DFT results

Within MACE-MPA-0 (machine-learned potential), LaIrRhAs$_2$ (space group #129) is found to have a cell volume of 190.8 Å³, a number of atoms in the cell of 10 and a volume per atom of 19.08 Å³. AlGeP (space group #8) was studied in HSE06, where its cell volume (12 atoms) equals 256.9 Å³. elemental silicon-I was studied in PBEsol, where its cell volume equals 160.6 Å³, its number of atoms in the cell equals 8 and its volume per atom equals 20.08 Å³. Hf3Ru2Ni (space group P4/mmm) was studied in r²SCAN, where its cell volume equals 99.10 Å³ and its number of atoms in the cell equals 6. Within PBEsol, Mo$_2$IrCu (space group #25) is found to have a cell volume of 55.98 Å³ and a number of atoms in the cell of 4. RhBi$_2$ (space group #205) was studied in r2SCAN+rVV10, where its cell volume equals 292.6 Å³ and its number of atoms in the cell equals 12. ZrNbSi$_2$ (space group #2) was studied in r²SCAN, where its cell volume equals 596.2 Å³ and its number of formula units Z equals 9. Within r²SCAN, La2Zr2O7 (space group Cmc21) is found to have a cell volume of 651.6 Å³, a number of formula units Z of 4 and a volume per atom of 14.81 Å³. Within PBE, GeCSi$_{10}$ (space group #8) is found to have a cell volume of 453.6 Å³, a number of atoms in the cell of 24 and a volume per atom of 18.90 Å³. Ga$_3$PSb$_2$ (space group #44) was studied in AM05, where its cell volume equals 306.4 Å³ and its number of formula units Z equals 2. Within PBEsol, LiAgPb$_2$I$_6$ (space group #146) is found to have a cell volume (hexagonal axes, Z = 3) of 1082 Å³. TlLuTe$_2$ (space group #160) was studied in r2SCAN+rVV10, where its cell volume (hexagonal axes, 12 atoms) equals 401.2 Å³ and its volume per atom equals 33.43 Å³. Within PET-MAD-S 1.6 (machine-learned potential), beta-NaFeO2-type zinc germanium dinitride is found to have a cell volume of 181.5 Å³ and a number of formula units Z of 4. Within PBE, Sr$_2$HfZrO$_6$ (space group #127) is found to have a cell volume of 281.5 Å³, a number of formula units Z of 2 and a volume per atom of 14.08 Å³. Within vdW-DF2, rock-salt chromium mononitride is found to have a cell volume (Z = 4) of 75.60 Å³. Cd$_{28}$O$_5$S$_{23}$ (space group #115) was studied in r2SCAN+rVV10, where its cell volume (Z = 1) equals 1290 Å³. Within r2SCANh, Ag$_3$PS$_3$ (space group #146) is found to have a cell volume (hexagonal axes) of 438.9 Å³ and a number of formula units Z of 3. Pd$_3$Sn$_2$Ge (space group #14) was studied in r²SCAN, where its cell volume (Z = 4) equals 441.6 Å³ and its volume per atom equals 18.40 Å³. Cu$_3$MgFe$_2$O$_8$ (space group #12) was studied in r2SCAN+U, where its cell volume (Z = 2) equals 285.6 Å³. Cs2Pd3 (space group C2/m) was studied in r²SCAN, where its cell volume (10 atoms) equals 411.0 Å³. Within HSE06, ZnInPS (space group #160) is found to have a cell volume (hexagonal axes) of 277.3 Å³ and a number of formula units Z of 3. TeSe5 (space group P1) was studied in r2SCAN+rVV10, where its cell volume equals 170.2 Å³ and its number of atoms in the cell equals 6. Within r2SCAN+rVV10, EuMgPBr (space group #166) is found to have a cell volume (hexagonal axes, Z = 6) of 641.0 Å³. Within HSE06, TaTi$_2$C (space group #194) is found to have a cell volume (8 atoms) of 113.4 Å³.